DFT results

## SrNb8O14 in Pbam
r2SCAN+SOC results
remark: The undoped crystal's own electrons and holes change the coefficient by 10 μV/K or more up to 10¹⁸ per cm³ at 300 K, up to 10²⁰ at 600 K and up to 10²¹ at 900 K, and the second set's often at heavier doping and lower temperature too. Those values, of which some even have their sign reversed, hang on the gap, and on giving electrons and holes the same relaxation time. r2SCAN usually makes a gap too narrow. HSE06 gives these bands a gap of 0.92 eV
S_undoped(300 K) with DOS scattering: -687 μV/K
S_undoped(600 K) with DOS scattering: -390 μV/K
S_undoped(900 K) with DOS scattering: -283 μV/K

## monoclinic Bi4Te5S in Cm, no. 8
r2SCAN+SOC results
remark: The undoped crystal's own electrons and holes change the coefficient by 10 μV/K or more up to 10¹⁹ per cm³ at 300 K, up to 10²⁰ at 600 K and up to 10²⁰ at 900 K, and the second set's often at heavier doping and lower temperature too. Those values, of which some even have their sign reversed, hang on the gap, and on giving electrons and holes the same relaxation time. r2SCAN usually makes a gap too narrow. HSE06 gives these bands a gap of 0.04 eV
S_undoped(300 K) with DOS scattering: -84 μV/K
S_undoped(600 K) with DOS scattering: -73 μV/K
S_undoped(900 K) with DOS scattering: -69 μV/K